{"compound": "TmCoGa5", "space_group": "P4/mmm", "system": "neutral Tm vacancy, Tm-rich", "method": "DFT-r2SCAN", "unrelaxed formation energy [eV]": 3.40, "change of net moment without 4f moments [μB]": 0.0}
{"compound": "Rb2Ag2F7 (rubidium silver fluoride)", "space_group": "No. 2", "method": "DFT-r2SCAN", "formation energy [eV per atom]": -1.91}
{"compound": "LuAuGe (lutetium gold germanide)", "space_group": "No. 186", "method": "DFT-r2SCAN", "mean Bader charge (Lu) [e]": 1.73, "mean Bader charge (Au) [e]": -1.24, "mean Bader charge (Ge) [e]": -0.49}
{"compound": "SrIr2O6 (strontium iridium oxide)", "space_group": "No. 162", "method": "DFT-r2SCAN", "mean Bader basin volume (Sr) [Å³]": 17.8, "mean Bader basin volume (Ir) [Å³]": 11.8, "mean Bader basin volume (O) [Å³]": 14.2}
{"compound": "Ba2Zn3Si4 (barium zinc silicide)", "space_group": "No. 12", "method": "DFT-r2SCAN", "plasma frequency [eV]": 2.10, "rms Fermi velocity [×10⁵ m/s]": 5.54, "resistivity times mean free path [×10⁻¹⁶ Ω m²]": 66.1, "lowest plasma frequency [eV]": 1.57, "highest plasma frequency [eV]": 2.61, "resistivity times mean free path along best axis [×10⁻¹⁶ Ω m²]": 45.0}
{"compound": "tetragonal barium molybdate", "method": "DFT-r2SCAN", "depth of the self-trapped electron's level [eV]": 1.95, "electron self-trapping energy [eV]": 0.88, "self-trapping energy of an electron on a metal or metalloid [eV]": 0.88}
{"compound": "Sc-Ru-In compound Sc2RuIn3", "space_group": "No. 194", "method": "DFT-r2SCAN", "site moments (Sc) [μB]": 0.24, "site moments (Ru) [μB]": -0.11}
{"compound": "silver(III) oxide", "space_group": "No. 43", "system": "CB electrons", "method": "r2SCAN + SOC", "remark": "The undoped crystal's own electrons and holes change the coefficient by 10 μV/K or more up to 10¹⁸ per cm³ at 600 K and up to 10¹⁹ at 900 K, and the second set's often at heavier doping and lower temperature too. Those values hang on the gap, and on giving electrons and holes the same relaxation time. r2SCAN usually makes a gap too narrow. HSE06 gives these bands a gap of 1.71 eV", "Seebeck coefficient at 900 K (doping 1e+18 per cm³) [μV/K]": -362, "Seebeck coefficient at 900 K (doping 1e+19 per cm³) [μV/K]": -393, "Seebeck coefficient at 900 K (doping 1e+20 per cm³) [μV/K]": -329, "Seebeck coefficient at 900 K (doping 1e+21 per cm³) [μV/K]": -149}
{"compound": "TiVSiO6", "space_group": "No. 102", "method": "r2SCAN+U", "energy above competing phases [meV/atom]": 77}
{"compound": "M'-LuTaO4", "space_group": "P2/c", "system": "Cd substituting for Lu, 1 in 4", "method": "DFT-r2SCAN", "net spin moment of the cell [μB]": 1, "largest spin moment on one atom [μB]": 0.145}
{"compound": "PtNi6Ge", "space_group": "P-6m2", "system": "spins ferromagnetic", "method": "DFT-PBEsol", "volume [Å³ per atom]": 11.3}
{"compound": "Ti4Ga2CN", "space_group": "No. 164", "method": "DFT-r2SCAN", "volume [Å³ per atom]": 13.3}
{"compound": "ScTiAs2 (scandium titanium arsenide)", "space_group": "No. 166", "method": "DFT-r2SCAN", "unscreened plasma energy of free electrons [eV]": 3.76, "least unscreened plasma energy over polarisations [eV]": 3.57, "lowest plasmon [eV]": 8.44, "sunlight absorbed by an opaque piece [%]": 54, "daylight through a 10 nm film [%]": 32, "width of hyperbolic range [eV]": 0.00}
{"compound": "non-crystalline C0.8H0.15B0.05 (1.950 g/cc)", "method": "r2SCAN+rVV10", "remark": "a learned potential made the glass; this method failed its lab check; its conductivities tend to be low", "Allen-Feldman thermal conductivity (100 K) [W/(m K)]": 0.399, "Allen-Feldman thermal conductivity (150 K) [W/(m K)]": 0.688, "Allen-Feldman thermal conductivity (200 K) [W/(m K)]": 0.963, "Allen-Feldman thermal conductivity (250 K) [W/(m K)]": 1.21, "Allen-Feldman thermal conductivity (400 K) [W/(m K)]": 1.72, "Allen-Feldman thermal conductivity (500 K) [W/(m K)]": 1.93}
{"compound": "Ga4SnO7", "space_group": "Pmn21", "method": "r2SCAN with HSE06 band edges", "p type limit above valence band [eV]": 1.37, "n type limit below conduction band [eV]": 0.65}
{"compound": "Bi2CdO4 (bismuth cadmium oxide)", "space_group": "No. 141", "method": "DFT-r2SCAN", "electrons per atom (filled shells, Bi 6s)": 1.6, "band centre from the valence band top (filled shells, Bi 6s) [eV]": -7.93, "electrons per atom (filled shells, Bi 6p)": 1.5, "band centre from the valence band top (filled shells, Bi 6p) [eV]": -2.71, "electrons per atom (filled shells, Cd 4d)": 10, "band centre from the valence band top (filled shells, Cd 4d) [eV]": -6.15}
{"compound": "La2Ru3Ge5 (lanthanum ruthenium germanide)", "space_group": "No. 72", "method": "r2SCAN + SOC", "remark": "The undoped crystal's own electrons and holes change the coefficient by 10 μV/K or more up to 10²¹ per cm³ at 300 K, up to 10²¹ at 600 K and up to 10²¹ at 900 K, and the second set's often at heavier doping and lower temperature too. Those values hang on the overlap, and on giving electrons and holes the same relaxation time. HSE06 gives these bands no gap", "undoped conductivity over relaxation time (300 K) [×10¹⁸ per Ω m s]": 41, "undoped conductivity over relaxation time (600 K) [×10¹⁸ per Ω m s]": 48, "undoped conductivity over relaxation time (900 K) [×10¹⁸ per Ω m s]": 53}
{"compound": "Cd4ZnS4Se", "space_group": "No. 160", "method": "PET-OMat-S (machine-learned potential)", "remark": "without LO-TO splitting", "highest zone-center phonon frequency [cm⁻¹]": 301}
{"compound": "Ca3P14 (calcium phosphide)", "space_group": "No. 14", "method": "DFT-HSE06", "calculated least direct gap [eV]": 2.33, "calculated band gap with spin-orbit coupling [eV]": 2.13}
{"compound": "Ca-Ga-Al compound Ca3GaAl3", "space_group": "No. 12", "method": "DFT-r2SCAN", "width of hyperbolic range [eV]": 0.00, "mean interband ε2 from 800 to 2500 nm": 29}
{"compound": "Ba3In2O6 (barium indium oxide)", "space_group": "No. 139", "system": "(110) in-plane biaxial strain of +2%, no out-of-plane cell relaxation", "method": "DFT-r2SCAN", "lowest optical phonon at the zone centre (negative if imaginary) [cm⁻¹]": 50.50, "mean electronic relative permittivity": 4.255, "long-wavelength refractive index (mean over directions)": 2.063}
{"compound": "CrRh4ZnGa2", "space_group": "P4/mmm", "method": "DFT-r2SCAN", "plasma frequency [eV]": 2.18, "rms Fermi velocity [×10⁵ m/s]": 1.83, "resistivity times mean free path [×10⁻¹⁶ Ω m²]": 24.3, "lowest plasma frequency [eV]": 2.15, "highest plasma frequency [eV]": 2.20, "resistivity times mean free path along best axis [×10⁻¹⁶ Ω m²]": 22.0}
{"compound": "Cr2AsTe6", "space_group": "P-31m", "method": "DFT-HSE06", "calculated band gap [eV]": 0.00}
{"compound": "GaN/InxAl1−xN (x = 0.375) on a (0001) ZnO substrate", "method": "HSE06 + SOC", "calculated first layer's gap [eV]": 3.036, "calculated second layer's gap [eV]": 2.837}